First-principles data

We ran DFT (r2SCAN) on V_Y^{0} in MoO12Y6 (R-3) (yttrium chemical potential at its upper limit) and found that its energy of formation is 13.07 eV.

When Ga_Zn^{0} in Ca2Ga2LaZn2 (R-3m) (pure-element reservoirs, 28-atom supercell) is calculated with PET-OMat-S (machine-learned potential), the energy of formation is -0.30 eV.

When Pb_Se^{0} (next to 2 Cd, 1 Pb and 3 Sn) in CdPbSe4Sn2 (P-1) (pure-element reservoirs, 32-atom supercell) is calculated with DFT (PBEsol), the energy of formation is 1.98 eV.

We ran hybrid DFT (HSE06) on Pb_Sn^{0} (site 1 of 2) in PbSe2Sn (P-1) (pure-element reservoirs, 24-atom supercell) (remark: doubtful: it includes the strain energy of another functional's geometry) and found that its energy of formation is -0.36 eV.

We ran DFT (r2SCAN) on a neutral O vacancy (site 1 of 4) in BaCaSn2O6 (Pmn21) (40-atom cell, from the pure elements) and found that its energy of formation is 4.48 eV.

We ran DFT (r2SCAN) on a neutral Ni vacancy in La2Ni2GeSi (P4mm) (24-atom cell, from the pure elements) and found that its energy of formation is 1.30 eV.

When V_Se^{0} (site 2 of 3) in Se5TeY4 (C2/m) (pure-element reservoirs, 30-atom supercell) is calculated with DFT (r2SCAN), the energy of formation is 3.49 eV.

We ran DFT (r2SCAN) on a neutral Ge vacancy in La3Ni4Ge4 (Immm) (site 4j at 0.5 0 0.2, Ge-rich) and found that its energy of formation is 2.58 eV.

We ran MACE-MPA-0 (machine-learned potential) on V_Ge^{0} (site 3 of 9) in Ge9Sn7 (Cm) (tin-rich, 48 atoms/cell) (remark: doubtful: a label or description may not fit the structure that was computed) and found that its energy of formation is 0.09 eV.

We ran MACE-MPA-0 (machine-learned potential) on O_i^{0} in CSTi3 (Cmcm) (pure-element reservoirs, 30-atom supercell) and found that its energy of formation is -3.15 eV.

We ran DFT (LDA) on a neutral Al-on-In antisite (13-fold site) in In2Al (Fddd) (36-atom cell, In-rich) (remark: doubtful: it includes the strain energy of another functional's geometry) and found that its energy of formation is 0.14 eV.

When a neutral O vacancy in Ca5Ge3O11 (P-1) (O-rich) is calculated with DFT (r2SCAN), the energy of formation is 3.51 eV.

When a neutral Te vacancy (site 2 of 2) in WMoS2SeTe (P3m1) (36-atom cell, from the pure elements) is calculated with DFT (r2SCAN) (remark: doubtful: it includes the strain energy of another functional's geometry), the energy of formation is 1.24 eV.

We ran PET-OMat-S (machine-learned potential) on V_In^{0} (site 1 of 4) in In4S3Se3 (Cm) (pure-element reservoirs, 30-atom supercell) and found that its energy of formation is 3.38 eV.

When a neutral Nd vacancy in NdRhIn5 (P4/mmm) (Nd-rich) is calculated with DFT (r2SCAN), the energy of formation is 2.68 eV.

When a neutral O vacancy in CuMg2WO6 (P21/c) (site 4e at 0.2 0.71 0.39, O-rich) is calculated with DFT (r2SCAN), the energy of formation is 3.07 eV.

We ran DFT (r2SCAN) on a neutral K vacancy in K2Au3Te3 (P-62m) (K-rich) and found that its energy of formation is 2.90 eV.

When a neutral Zr-on-Mo antisite in Zr4MoIn3 (P4/mmm) (32-atom cell, from the pure elements) is calculated with DFT (PBEsol), the energy of formation is 0.59 eV.

When V_S^{0} (site 9 of 9) in a sheet of HfS9SeSn4 (pure-element reservoirs, 30-atom supercell) is calculated with optB88-vdW (remark: doubtful: it includes the strain energy of another functional's geometry), the energy of formation is 1.56 eV.

When a neutral C interstitial in HfTa2Nb3N6 (P-6m2) (48-atom cell, from the pure elements) is calculated with DFT (r2SCAN), the energy of formation is 5.12 eV.

When V_Ho^{0} in HoInIr (P-62m) (holmium chemical potential at its upper limit) is calculated with DFT (r2SCAN), the energy of formation is 3.86 eV.

We ran BEEF-vdW on a neutral In vacancy (site 2 of 2) in Au12CuIn3 (P4/mmm) (32-atom cell, from the pure elements) (remark: doubtful: it includes the strain energy of another functional's geometry) and found that its energy of formation is 0.13 eV.

We ran DFT (PBEsol) on V_Si^{0} (10-fold site) in Mo3Si4 (I4/mmm) (molybdenum-rich, 35 atoms/cell) and found that its energy of formation is 2.11 eV.

We ran MACE-MPA-0+D3(BJ) (machine-learned potential) on Al_Li^{0} in AlH6LiRb2 (P-3m1) (pure-element reservoirs, 60-atom supercell) and found that its energy of formation is 2.97 eV.

When Zr_Pt^{0} (next to 6 Al and 3 Zr) in AlPtZr (P-62c) (pure-element reservoirs, 36-atom supercell) is calculated with PET-OMAD-S (machine-learned potential), the energy of formation is 3.79 eV.

We ran hybrid DFT (HSE06) on La_Pd^{0} (site 2 of 3) in InLa2Pd4Zn3 (P-4m2) (pure-element reservoirs, 30-atom supercell) (remark: doubtful: it includes the strain energy of another functional's geometry) and found that its energy of formation is 2.38 eV.

When V_O^{0} in Ba3O7Sr4 (Immm) (oxygen chemical potential at its upper limit) is calculated with DFT (r2SCAN), the energy of formation is 6.41 eV.

We ran hybrid DFT (HSE06) on V_La^{0} (next to 10 Ge, 4 Pd and 1 Rh) in Ge4La2PdRh (Pm) (pure-element reservoirs, 32-atom supercell) (remark: doubtful: it includes the strain energy of another functional's geometry) and found that its energy of formation is 5.01 eV.

When H_i^{0} in Hf3Se9TeTi2 (P3m1) (pure-element reservoirs, 45-atom supercell) is calculated with rVV10, the energy of formation is 0.78 eV.

When V_Ag^{0} (12-fold site) in Ag4HfMg5 (P4/mmm) (pure-element reservoirs, 40-atom supercell) is calculated with BEEF-vdW (remark: doubtful: it includes the strain energy of another functional's geometry), the energy of formation is 0.86 eV.

When Ba_Na^{0} (8-fold site) in Ba6NNa16 (Im-3m) (pure-element reservoirs, 46-atom supercell) is calculated with r²SCAN+SOC (remark: doubtful: it includes the strain energy of another functional's geometry), the energy of formation is 0.33 eV.

We ran DFT (LDA) on H_i^{0} in HfPtSe6Sn (Cm) (pure-element reservoirs, 27-atom supercell) (remark: doubtful: it includes the strain energy of another functional's geometry) and found that its energy of formation is 0.51 eV.